At the r²SCAN fit to orders level, SrVHO2 (space group P4/mmm, tetragonal) shows a spin-wave bandwidth (total-energy mapping method) of 179 meV, a Weiss constant from a fit to ordered spin states of -551 K and a spin-wave velocity (total-energy mapping) of 67.5 km s⁻¹.

According to GW (G0W0@r²SCAN), NaLi2As (space group P63/mmc) (start: r²SCAN) has a calculated band gap of 2.00 eV.

At the phonons alone in PBEsol, at 300 K level, Hf2WTc2Os (space group P4/mmm, tetragonal) shows an electron mean free path at 300 K of 37.3 nm.

According to r²SCAN+rVV10, without spin-orbit coupling, averaged at 300 K, CaMgNiH4 (space group P2_13, cubic) has an average effective mass of holes of 1.83 m_e.

According to AM05, Pt (space group Fm-3m, cubic) has an elastic modulus C44 of 81.11 GPa, a free-carrier plasma energy averaged over all directions of 8.933 eV, a bulk resistivity × MFP, directional mean of 3.412 10⁻¹⁶ Ω m², a Poisson's ratio νH in the Hill approximation of 0.390, a polycrystalline longitudinal elastic wave velocity vl of 4.209 km s⁻¹ and a speed of sound (shear waves, polycrystal) of 1.785 km s⁻¹. Experimentally, it has a C44 of 76.5 GPa (fcc), a plasma energy of 5.1 eV, a Poisson's ratio of 0.387 (polycrystal, 291 K, pure, cast), a longitudinal speed of sound of 4080 m/s (fcc, 293 K) and a transverse speed of sound of 1.67 km/s (polycrystal, 293 K).

According to DFT (r2SCAN), Li2Cd3B2S7 (space group P1, triclinic) has a mass per unit volume of 3.39 g/cc and an E_coh of 3.63 eV atom⁻¹.

According to DFT (PBE), the (110) surface of InGaN2 (space group I-42d) (6.8 Å film) has a surface energy σ of 1.42 J m⁻².

According to hybrid DFT (HSE06), Cs2LiNbS4 (space group Fddd, orthorhombic) has a calculated band gap of 3.31 eV.

According to r²SCAN+U, Rh2MoO6 (space group P4_2/mnm, tetragonal) has a net spin moment of 0.00 Bohr magnetons per atom.

At the DFT (PBE) level, Ti3O2N2H (space group P-3m1, trigonal) shows a shear modulus of 89 GPa and a Young's modulus E of 235 GPa.

At the the RPA on formation and cohesion (on PBE's orbitals) level, NbAs (space group P-6m2) shows an energy of formation from the elements within the RPA of -0.78 eV atom⁻¹ and a cohesive energy in the random-phase approximation of 5.60 eV atom⁻¹.

According to PET-OMAD-S (machine-learned potential), Ti2NbRu3 (space group P4/mmm) has an elastic modulus C44 of 84.71 GPa, a Poisson's ratio νH in the Hill approximation of 0.324, a polycrystalline longitudinal elastic wave velocity vl of 5.963 km s⁻¹, a speed of sound (shear waves, polycrystal) of 3.043 km s⁻¹ and a Debye temperature from elastic constants of 415.8 K.

According to DFT (r2SCAN), Li7Zr2N5 (space group R3m, rhombohedral) has a net spin moment of 0.00 Bohr magnetons per atom.

According to DFT (r2SCAN), LuBiO2Cl2 (space group P4mm, tetragonal) has a formation energy per atom of -2.35 eV atom⁻¹.

At the r²SCAN+D4 level, WS2 (space group P-6m2, hexagonal) shows an electron density-of-states effective mass of 3.27 m_e, a smallest splitting between the lowest and next conduction bands near the conduction band minimum of 0.75 eV, an electron effective mass in the lightest direction of 0.46 m_e, an electron effective mass in the heaviest direction of 1.22 m_e, an energy separation to the next conduction band at the CBM of 0.96 eV and a hole density-of-states effective mass of 0.91 m_e.

At the PET-MAD-S 1.6+D3(BJ) (machine-learned potential) level, a sheet of SnSSe (two layers, turned 180°, Se over Se) shows an interlayer binding energy of the bilayer of 0.285 J m⁻².

According to DFT (PBEsol), RuNiSi2 (space group P4/mmm, tetragonal) has a volume of 11.7 Å³/atom.

At the Boltzmann equation in r²SCAN level, Sr2CaTeO6 (space group P2_1/c, monoclinic) shows a r2SCAN BTE lattice thermal conductivity at 300 K, averaged over x, y and z of 2.74 W/m-K.

At the DFT (r2SCAN) level, TiNb5B6S6 (space group P31m) shows a net spin moment of 0.00 Bohr magnetons per atom.

According to DFT (PBE), B7O9F3 (space group R3, rhombohedral) has a calculated band gap of 6.50 eV.

At the DFT (LDA) level, zincblende MgSe (remark: doubtful: it includes the strain energy of another functional's geometry) shows an E − E_rocksalt of 57.58 meV per atom.

According to DFT (r2SCAN), La2Bi2Ti3O12 (space group Imm2, orthorhombic) has a formation energy per atom of -2.99 eV atom⁻¹.

At the r²SCAN+rVV10 level, RbAgMn3Se4 (space group P2, monoclinic) shows a largest site-resolved magnetic moment of 4.21 μB, a saturation magnetization of 0.23 T and a FM stabilisation energy against the most favourable competing order of -306 meV per magnetic atom.

At the DFT (PBEsol) level, CaCrO4 (space group I41/amd) (remark: without LO-TO splitting) shows a highest-frequency Γ mode without LO–TO splitting of 942 1/cm.